Calculated properties

Q: What does r²SCAN+rVV10 give for melt-quenched amorphous Si48H29N23 (ρ = 2.464 g/cm³) (remark: a learned potential made the glass)?
A: The vibrational entropy at 300 K is 1.41 k_B per atom and the zero-point energy is 131 meV/atom.

Task: estimate the r²SCAN+rVV10 result for melt-quenched amorphous (Ta2O5)0.19(ZrO2)0.369(HfO2)0.298(SiO2)0.143 (remark: a learned potential made the glass).
Answer: vibrational entropy at 300 K 2.33 k_B per atom and zero-point energy 73.5 meV/atom